First-principles data

Cu3AuZn2 (C2/c) | r2SCAN | Fermi-level DOS projected onto Cu 3d orbitals (per eV per Cu atom) 0.11 | Fermi-level DOS projected onto Au 5d orbitals (per eV per Au atom) 0.081 | Fermi-level DOS projected onto Zn 3d orbitals (per eV per Zn atom) 0.007
Sr₈N₄S (F4̄3m) | r2SCAN+rVV10 shifted to the HSE06 gap | absorption coefficient at 589 nm from direct transitions 1.0 per μm | ideal solar cell efficiency for a 0.5 μm thick absorber with direct absorption only 30.7 %
niobium monosulfide (P6̄m2) | r2SCAN | unscreened plasma frequency 6.1 eV | rms electron speed at E_F 0.59 ×10⁶ m/s | density of states at the Fermi level for both spins 0.64 per eV per atom | Eliashberg coupling constant λ 0.60 | transport e-ph coupling strength (λ_tr) 0.66 | λ_tr-weighted median phonon energy 20 meV
PbCuAgGeS3Se (P1) | PET-OMat-S (machine-learned potential) (remark: without LO-TO splitting) | highest optical phonon frequency at Γ 358 cm-1
barium zinc oxide (Ba₂ZnO₃) (C2/c), at T = 300 K | r2SCAN | phonon frequency below which 50% of the heat is carried 38 cm-1 | phonon frequency below which 90% of the heat is carried 124 cm-1
La-Au-Zn compound La₂Au₄Zn₅ (Fmmm) | r2SCAN | La-site V_zz 14.4 ×10²¹ V/m² | asymmetry parameter of the electric field gradient at La 0.18 | unsigned quadrupole coupling constant (QCC) of La 71.7 MHz | frequency of the uppermost La NQR line 15.3 MHz
SrYGe3 (Cmcm) | r2SCAN | dip position in the reflection spectrum 510 nm | dip reflectivity R_dip 41 %
MgCd2Se2S (Cmc21) | r2SCAN+rVV10 | Mg root mean square displacement (1D RMSD) at 298 K 0.127 Å | Cd root mean square displacement (1D RMSD) at 298 K 0.141 Å | Se root mean square displacement (1D RMSD) at 298 K 0.124 Å | S root mean square displacement (1D RMSD) at 298 K 0.119 Å
manganese iron gold nitride (MnFe₂AuN) (P4/mmm) | r2SCAN | Fermi-level DOS projected onto Mn 3d orbitals (per eV per Mn atom) 0.22 | Fermi-level DOS projected onto Fe 3d orbitals (per eV per Fe atom) 0.60 | Fermi-level DOS projected onto Au 5d orbitals (per eV per Au atom) 0.075 | Fermi-level DOS projected onto N 2p orbitals (per eV per N atom) 0.094
Ca3Fe2TiO8 (P21) | r2SCAN+U | K_0 152 GPa
Hf-Ti-Ir compound HfTiIr (Imma) | r2SCAN | Hf-site V_zz 12.5 ×10²¹ V/m² | unsigned quadrupole coupling constant (QCC) of Hf 1018 MHz | frequency of the uppermost Hf NQR line 218 MHz | Ti-site V_zz 3.03 ×10²¹ V/m² | asymmetry parameter of the electric field gradient at Ti 0.10
cubic LuN(100)/tetragonal AgGaS₂(110) junction | r2SCAN+rVV10 | separation work 0.722 J/m^2 | shortest nearest-neighbor distance across the interface 1.94 Å | interfacial dipole shift -1.29 eV